We ran rev-vdW-DF2 on monoclinic InSe (C2/m, monoclinic) and found that its volume of the conventional unit cell is 213.6 Å³ and its number of atoms in the cell is 8. When TaWMoS6 (Cm) is calculated with r²SCAN+D3(BJ), the volume of the conventional unit cell is 328.3 Å³ and the number of atoms in the cell is 18. We ran r²SCAN+D4 on Sm2(SeO3)3 (P-1, triclinic) and found that its volume of the conventional unit cell (28 atoms) is 415.0 Å³ and its volume per atom is 14.82 Å³. We ran vdW-DF on NbWSe2Te2 (P3m1, trigonal) and found that its volume of the conventional unit cell is 162.6 Å³ and its number of atoms in the cell is 6. When anatase-type SnO2 is calculated with rigid-ion Morse (force field), the volume of the conventional unit cell (12 atoms) is 158.7 Å³. We ran r²SCAN+SOC on Nb3Mo3SnGe (R3, rhombohedral) and found that its volume of the conventional unit cell (hexagonal axes, 24 atoms) is 401.4 Å³ and its volume per atom is 16.72 Å³. We ran DFT (PBEsol) on Ti3In (I4/mmm, tetragonal) and found that its volume of the conventional unit cell (8 atoms) is 139.7 Å³. When Pd4Cd4Bi (C2/m) is calculated with DFT (PBEsol), the volume of the conventional unit cell (Z = 2) is 321.2 Å³.